Calculated properties

compound  space group  functional  remark  result
Cr3Ga5Sr  P4/nmm  r²SCAN  the magnetic order is undecided  total magnetization 4.72 μB per formula unit
Ni5PSi3Sn  Cmc2_1  r²SCAN  -  total spin moment 0.00 μB/formula unit
B2Mn5Si  I4/mcm  LAK  -  magnetic moment 10.09 μB per formula unit
Mo2Ge3  P-4c2  r²SCAN  the magnetic order is undecided  total spin moment 0.00 μB per formula unit
Co3S4Zn  P3m1  r²SCAN  -  magnetic moment 0.00 μB per formula unit
Co2PdPt  Pmmm  N12  another spin order may be lower  total magnetic moment 4.22 μB per formula unit
B2Rh3U  P6/mmm  r²SCAN  -  total magnetization 0.00 μB per formula unit
AgS2Y  R-3m  PBE  -  net magnetic moment 0.00 μB/formula unit
CsK2P  P-3m1  r²SCAN  -  magnetic moment 0.00 μB/formula unit
IrY5  C2/m  r²SCAN  -  total spin moment 0.00 μB per formula unit
Li2MgSi  P-6m2  r²SCAN  -  net magnetic moment 0.00 μB per formula unit
ScBeCF  P-3m1  r²SCAN  -  magnetic moment per formula unit 0.00 μB
rock-salt manganese sulfide  -  PBE  not the ground state  net magnetisation per formula unit 4.51 μ_B
Cl8CuMg3  P2/m  LDA  another spin order may be lower  net magnetic moment 1.00 μB per formula unit
MnWO4 (manganese tungstate)  Cc  r²SCAN+U  -  magnetic moment per formula unit 0.00 μB
MnPtAs  F-43m  LDA  -  net magnetisation per formula unit 4.01 μ_B